- BN (space group Fmm2, no. 42): HSE06+D3 unit cell volume (8 atoms) 71.44 Å³
- Cd2Pb8Se3STe6 (space group Pm): PET-OMAD-S (machine-learned potential) (remark: doubtful: the cells may differ in a second way, such as a distortion that only some of them made, so their differences needn't come from the stated change) unit cell volume (20 atoms) 651.1 Å³
- Fe2MoO6 (space group Pbcn): r2SCAN+U unit cell volume (36 atoms) 378.7 Å³
- Na2Tl5Ag3Mg2Hg2S14 (space group C2/m, no. 12): r²SCAN unit cell volume 1173 Å³, number of formula units Z 2
- ThCu2Si2 (space group I4/mmm, no. 139): r²SCAN unit cell volume (10 atoms) 165.3 Å³
- Sc4Mg3Al (space group P4/mmm): r²SCAN unit cell volume (8 atoms) 177.4 Å³, volume per atom 22.18 Å³
- cubic CeO2: PBE+D3(BJ) unit cell volume 161.5 Å³, number of formula units Z 4, volume per atom 13.46 Å³
- BaCu2Ga (space group R-3m, no. 166): PET-OMAD-S (machine-learned potential) unit cell volume (hexagonal axes, Z = 3) 262.8 Å³, volume per atom 21.90 Å³
- RbCrTe2 (space group R3m, no. 160): HSE06 unit cell volume (hexagonal axes) 373.8 Å³, number of formula units Z 3
- NpSbS (space group P4/nmm): r²SCAN unit cell volume (6 atoms) 148.6 Å³
- GdI2 (space group P2/c): r2SCAN+rVV10 unit cell volume (6 atoms) 220.0 Å³, volume per atom 36.67 Å³
- Hf3Ni4Ge4 (space group Immm, no. 71): r²SCAN unit cell volume 322.1 Å³, number of formula units Z 2
- Co2Ni13 (space group P-1, no. 2): r²SCAN unit cell volume 157.9 Å³, number of formula units Z 1
- Sb2S3 (space group P21/c): PET-OMat-S+D3(BJ) (machine-learned potential) (remark: doubtful: it relaxed to a cell whose proportions differ from the given one's by over 8%) unit cell volume (Z = 4) 475.7 Å³
- S (space group Cmme, no. 67): LDA unit cell volume (8 atoms) 175.9 Å³
- InZn (space group I41/amd, no. 141): vdW-DF-cx unit cell volume (8 atoms) 161.2 Å³
- tetragonal TiH2: PBEsol unit cell volume (Z = 2) 41.75 Å³
- LiCaH3 (space group Pm-3m, no. 221): r²SCAN unit cell volume 47.00 Å³, number of formula units Z 1
- CaAg(SeO3)2 (space group C2/c, no. 15): r²SCAN unit cell volume (40 atoms) 601.2 Å³, volume per atom 15.03 Å³
- Mg15V11InPb2 (space group Cm, no. 8): PBE unit cell volume 1117 Å³, number of atoms in the cell 58
- Y7Ni2S2 (space group Imm2, no. 44): r²SCAN unit cell volume (Z = 2) 523.2 Å³
- HfWV2Si4 (space group Pm, no. 6): PBEsol unit cell volume (Z = 1) 113.9 Å³, volume per atom 14.23 Å³
- Hf3Co4Ge4 (space group Immm, no. 71): SevenNet-l3i5 (machine-learned potential) unit cell volume (Z = 2) 327.4 Å³
- PbSi4C3Ge2 (space group P3m1, no. 156): MACE-MPA-0 (machine-learned potential) unit cell volume 155.8 Å³, number of formula units Z 1